{"formula": "Rb2Ga2O(PO4)2", "sg": "P-1", "xc": "r2SCAN", "unit-cell volume [Å³]": 235.2, "number of atoms in the cell": 15}
{"formula": "LiAlSi2O6", "sg": "P1, No. 1", "xc": "r2SCAN", "unit-cell volume (20 atoms) [Å³]": 299.0}
{"formula": "Y4AsP2Se", "sg": "P2/m, No. 10", "xc": "PET-OMat-S (machine-learned potential)", "unit-cell volume (8 atoms) [Å³]": 188.4}
{"formula": "Y4SnCN2", "sg": "P3m1", "xc": "PBE", "unit-cell volume (8 atoms) [Å³]": 148.4}
{"formula": "Pb5SnZnSe7", "sg": "R3m", "xc": "r2SCAN", "unit-cell volume (hexagonal axes) [Å³]": 1169, "number of atoms in the cell": 42}
{"formula": "CdZnSe2", "sg": "Cm, No. 8", "xc": "HSE06", "unit-cell volume [Å³]": 414.6, "number of formula units Z": 4}
{"formula": "KMoIn2F6", "sg": "Fm-3m, No. 225", "xc": "PBE", "unit-cell volume (Z = 4) [Å³]": 773.9, "volume per atom [Å³]": 19.35}
{"formula": "Zn4SnSiO8", "sg": "I-4", "xc": "rigid-ion Morse (force field)", "unit-cell volume [Å³]": 346.5, "number of formula units Z": 2}
{"formula": "NdMgNi4H4", "sg": "Pmn21", "xc": "r2SCAN", "unit-cell volume (Z = 2) [Å³]": 200.8}
{"formula": "AgIn2NiSb2", "sg": "F222, No. 22", "xc": "r²SCAN+rVV10", "unit-cell volume [Å³]": 501.7, "number of formula units Z": 4}
{"formula": "Ca2AsI", "sg": "R-3m, No. 166", "xc": "HSE06", "unit-cell volume (hexagonal axes, 12 atoms) [Å³]": 375.1, "volume per atom [Å³]": 31.26}
{"formula": "HfVSi2O7", "sg": "C2, No. 5", "xc": "HISS", "unit-cell volume (22 atoms) [Å³]": 254.4}
{"formula": "CaBiO2Br", "sg": "P21/m", "xc": "HSEsol", "unit-cell volume (10 atoms) [Å³]": 204.2}
{"formula": "Ca3PbS4", "sg": "C2/m", "xc": "r2SCAN", "unit-cell volume (Z = 4) [Å³]": 770.2}
{"formula": "MgAt2", "sg": "I-42d", "xc": "r2SCAN", "unit-cell volume (Z = 4) [Å³]": 552.2, "volume per atom [Å³]": 46.02}
{"formula": "Rb2LaInTe4", "sg": "P2/m, No. 10", "xc": "r2SCAN", "unit-cell volume (8 atoms) [Å³]": 312.5}